Simulation summary

Ru6ZnP4 in P-6m2 / DFT (r2SCAN) / Ru–P nearest-neighbor distance: 2.29 Å / Zn–P nearest-neighbor distance: 2.86 Å